Ca3RhBi3 (space group C2/m) was studied in r²SCAN+rVV10, where its unit-cell volume (Z = 4) equals 783.7 Å³.

Within r²SCAN+rVV10, triclinic PdCuAg2Br6 (space group P1) is found to have a unit cell volume of 257.4 Å³ and a number of formula units Z of 1.

Within DFT (r2SCAN), tetragonal Nb2CuO6 (space group P42/mnm) is found to have a unit cell volume of 204.7 Å³ and a number of atoms in the cell of 18.

Within r²SCAN+rVV10, BaCa4Se5 (space group C2/m) is found to have a cell volume V of 556.0 Å³, a number of formula units Z of 2 and a volume per atom of 27.80 Å³.

Within MS-B86bl, cubic Fe3V (space group Pm-3m) (remark: doubtful) is found to have a cell volume of 47.04 Å³ and a number of atoms in the cell of 4.

Within DFT (PBE), tetragonal TiHfN2 (space group P4/mmm) is found to have a unit cell volume (4 atoms) of 43.07 Å³.

Within DFT (r2SCAN), Hf5RuRh4 (space group P4/mmm) is found to have a volume of the unit cell (10 atoms) of 171.1 Å³ and a volume per atom of 17.11 Å³.

Within DFT (r2SCAN), tetragonal Pd2Ti (space group I4/mmm) is found to have a volume of the unit cell (Z = 2) of 91.38 Å³ and a volume per atom of 15.23 Å³.

Within PET-OMat-S (machine-learned potential), MgCu2GeSe4 (space group I-42m) is found to have a unit cell volume (Z = 2) of 372.4 Å³.

Within vdW-DF3-opt2, Ba3Zn2Sb4 (space group C2/m) is found to have a unit cell volume of 590.6 Å³ and a number of atoms in the cell of 18.

Within DFT (PBE), Ruddlesden–Popper TiLaKO4 is found to have a unit-cell volume (14 atoms) of 203.6 Å³ and a volume per atom of 14.54 Å³.

Within rev-vdW-DF2, hexagonal GeSe2 (space group P63/mmc) is found to have a unit cell volume (6 atoms) of 131.9 Å³ and a volume per atom of 21.99 Å³.

trigonal ZnCdMgO3 (space group P3m1) was studied in DFT (r2SCAN), where its volume of the unit cell (Z = 12) equals 884.2 Å³.

orthorhombic HInO2 (space group Pmn21) was studied in r²SCAN+D4, where its unit cell volume equals 79.74 Å³ and its number of formula units Z equals 2.

Within DFT (r2SCAN), monoclinic Cu5S2Cl3 (space group Cm) is found to have a volume of the unit cell of 376.2 Å³ and a number of formula units Z of 2.

Within DFT (r2SCAN), Cs2SeO3 (space group P-3m1) is found to have a unit cell volume of 302.0 Å³, a number of atoms in the cell of 12 and a volume per atom of 25.17 Å³.

Within SevenNet-0 (machine-learned potential), hexagonal TaB2 (space group P63/mmc) is found to have a unit-cell volume (12 atoms) of 118.4 Å³.

orthorhombic Pa2Pb2O7 (space group Cmmm) was studied in DFT (r2SCAN), where its unit cell volume (Z = 2) equals 340.8 Å³ and its volume per atom equals 15.49 Å³.

Within DFT (r2SCAN), rhombohedral SnAlPd4Mn2 (space group R-3m) is found to have a cell volume V (hexagonal axes, 24 atoms) of 370.6 Å³.

Within DFT (r2SCAN), orthorhombic PtIrW2 (space group Pmm2) is found to have a unit cell volume of 60.41 Å³ and a number of atoms in the cell of 4.

Within DFT (r2SCAN), tetragonal Ni3PtFe3Mn (space group P4mm) is found to have a conventional cell volume (8 atoms) of 97.71 Å³.

Al4AsBi3 (space group Pmm2) was studied in DFT (PBEsol), where its cell volume V equals 235.5 Å³, its number of atoms in the cell equals 8 and its volume per atom equals 29.44 Å³.

trigonal NpHgNaCl6 (space group P312) was studied in r²SCAN+rVV10, where its volume of the unit cell (9 atoms) equals 251.6 Å³.

Within DFT (r2SCAN), tetragonal NbCs2Br2I4 (space group I4/mmm) is found to have a unit cell volume (Z = 2) of 750.6 Å³.

Within MACE-MPA-0 (machine-learned potential), rhombohedral LaBaNO (space group R3m) is found to have a unit-cell volume (hexagonal axes) of 240.1 Å³, a number of atoms in the cell of 12 and a volume per atom of 20.01 Å³.

Within DFT (PBEsol), NpP (space group P-6m2) is found to have a unit cell volume (2 atoms) of 42.32 Å³.

Within DFT (PBEsol), K2ScRuO6 (space group Fm-3m) is found to have a unit cell volume of 499.3 Å³ and a number of formula units Z of 4.

Within DFT (r2SCAN), Ag4In (space group R-3m) is found to have a volume of the unit cell (hexagonal axes, 15 atoms) of 278.8 Å³ and a volume per atom of 18.58 Å³.

orthorhombic Nb15YB16 (space group Cmm2) was studied in DFT (r2SCAN), where its cell volume (Z = 2) equals 746.2 Å³.

Bi3Te2S (space group P-3m1) was studied in PBE+D3+SOC, where its unit cell volume (Z = 2) equals 386.6 Å³.

Within PET-MAD-S 1.6 (machine-learned potential), MgCu2SiS4 (space group Pmn21) is found to have a unit cell volume (16 atoms) of 298.4 Å³.

monoclinic Cd4SbP3 (space group Pc) was studied in r²SCAN+rVV10, where its conventional cell volume equals 368.8 Å³, its number of formula units Z equals 2 and its volume per atom equals 23.05 Å³.